Calculated properties

VSiC$_2$ in No. 186 | PBE | unit cell volume (8 atoms): 88.91 Å³ | volume per atom: 11.11 Å³
ordered Ti$_2$Ge$_{0.5}$Si$_{0.5}$C in No. 187 | r2SCAN | unit-cell volume: 104.6 Å³ | number of atoms in the cell: 8 | volume per atom: 13.07 Å³
PtAg$_3$ in No. 221 | TPSS | conventional cell volume: 66.04 Å³ | number of formula units Z: 1
ZnGa$_2$PoTe$_3$ in No. 8 | PET-MAD-S 1.6 (machine-learned potential) | conventional cell volume (Z = 2): 435.7 Å³
RbAuS$_2$ in No. 63 | PBEsol | conventional cell volume: 538.4 Å³ | number of formula units Z: 4
Cs$_2$LiAlF$_6$ in No. 225 | r2SCAN | unit cell volume: 610.4 Å³ | number of formula units Z: 4
Hg3ZnSe4 in I-42m | SevenNet-0 (machine-learned potential) | volume of the conventional unit cell: 464.1 Å³ | number of atoms in the cell: 16
Cs2CrCl6 in Fm-3m | r²SCAN+U | unit cell volume: 1085 Å³ | number of atoms in the cell: 36
RbB$_3$O$_5$ in No. 19 | r2SCAN | unit-cell volume (36 atoms): 449.6 Å³
Cu5PuBr12 in C2/m | r²SCAN+U+rVV10 | unit cell volume (36 atoms): 925.2 Å³
GaSbSeTe$_2$ in No. 12 | rVV10 | unit cell volume (20 atoms): 638.9 Å³ | volume per atom: 31.94 Å³
ordered Ba$_{0.75}$Ca$_{1.25}$Si in No. 6 | r2SCAN | unit-cell volume: 381.7 Å³ | number of atoms in the cell: 12 | volume per atom: 31.81 Å³